Q: What does optB86b-vdW give for MgHgPt3Si in R3m?
A: The mean density of states in a window of roughly ±0.2 eV centred on EF is 0.192 states/eV per atom.

Task: estimate the r2SCAN result for ordered Hf₀.₅Zr₀.₅O₂ in Cmmm (P = 12 GPa).
Answer: volume per atom 12.0 Å^3/atom

Task: estimate the r2SCAN result for PdHf₃C in Cmcm.
Answer: plasma energy 2.64 eV, root mean square (RMS) electron velocity on the Fermi surface 2.84 ×10⁵ m/s, figure of merit ρ0λ 22.5 ×10⁻¹⁶ Ω m², ωp,min 1.76 eV, ħω_p (max) 3.40 eV and product of resistivity and electron mean free path along the most favourable axis 14.2 ×10⁻¹⁶ Ω m²

Q: What does r2SCAN+rVV10 give for Hg2Cd2ZnTe5 in I-4m2?
A: The density is 6.63 g/cm3, the energy relative to competing phases is 11 meV atom⁻¹ and the cohesive energy per atom is 2.20 eV/atom.

Task: estimate the self-consistent phonons (a learned potential corrected by r2SCAN, on DFT's structure as the potential relaxed it when warm) result for In₂Ca₃O₆ in Pbam (temperature: 300).
Answer: minimum static SCPH frequency in the supercell at room temperature with a machine-learned potential corrected to r2SCAN 42 cm^-1, lowest cell-doubling ω_static (SCPH, 300 K, r2SCAN-corrected MLP) 107 cm^-1, lowest static optical phonon frequency at Γ (SCPH, r²SCAN-corrected potential, 300 K) 42 cm^-1, degree of anharmonicity at room temperature (SCPH, machine-learned potential corrected to r2SCAN) 0.221, V(300 K) from SCPH with an ML potential corrected to r²SCAN 13.42 Å^3/atom and vibrational free energy at room temperature from SCPH with an r2SCAN-corrected potential 27.3 meV atom⁻¹

Q: What does HSE06 give for CuGeAsTe in R3m?
A: The MFP below which phonons contribute 50% of κ_lat at room temperature (HSE06, BTE) is 60.2 nm and the four-phonon scattering fraction for heat-carrying phonons at room temperature (BTE, HSE06) is 12.0 %.

Task: estimate the HSEsol result for SiB₄Se₄ in I4̄ (remark: without LO-TO splitting).
Answer: highest Γ-point phonon frequency 755 cm^-1

Task: estimate the r2SCAN+rVV10 result for SrLa2Te4 in I-42d (at 300 K).
Answer: κL 1.3 W/(m·K), isotopically pure lattice thermal conductivity 1.3 W/(m·K), κ_lat (grain size 100 nm) 1.1 W/(m·K), thermal diffusivity α (lattice only) 1.1 mm²/s, ρc_v 1.23 MJ/(m³ K) and heat-capacity-weighted phonon–phonon linewidth in per cent of frequency 1.5

Task: estimate the r2SCAN with HSE06 band edges result for a native Se interstitial in ordered CaSe₀.₂S₀.₈ in C2/m.
Answer: (+1/+2) CTL above the VBM 0.38 eV, (+1/+2) CTL below the CBM 2.85 eV and (0/+1) CTL below the CBM 2.77 eV

Q: What does r2SCAN+U shifted to the HSE06 gap give for Mo₂PaZnO₈ in I4̄?
A: The long-wavelength index of refraction is 2.55, the ε_inf is 6.48, the RI at 589 nm is 2.68, the long-wavelength birefringence is 0.007, the birefringence at a wavelength of 589 nm is 0.061 and the photon energy at which the direct absorption coefficient reaches 1 μm⁻¹ is 1.69 eV.

Task: estimate the r2SCAN result for Al₃Mo₁₂Si in Pmmm.
Answer: unscreened Drude plasma energy 4.37 eV, lowest principal unscreened plasma frequency 4.07 eV, lowest plasmon energy 21.76 eV, solar absorptivity of the opaque material 38 %, VLT (10 nm film) 13 % and energy width ΔE of the hyperbolic window 0.00 eV

Task: estimate the r2SCAN result for MgCd4SSe4 in R3m.
Answer: hole effective mass (harmonic mean over directions) 0.346 mₑ